First-principles data

* CuSrTeF [P4/nmm], N_{Te}, in the growth that favours it most: r²SCAN with HSE06 band edges defect formation energy E^f for a mid-gap Fermi level 3.34 eV
* bismuth molybdenum oxide Bi2MoO6 [Cmce]: r2SCAN meta-GGA theoretical spin-orbit-corrected direct band-gap energy 0.61 eV
* sodium yttrium cadmium sulfide NaYCd2S4 [P-3m1]: r2SCAN meta-GGA modulus of rigidity (G) 20 GPa, Young's modulus 53 GPa
* 4H SiC (11-20)/Zn2PN3 (100) junction: r²SCAN+rVV10 work of separation W_sep 3.68 J m⁻², minimum atom–atom distance between film and substrate 1.83 Å, interface dipole Δ 1.99 eV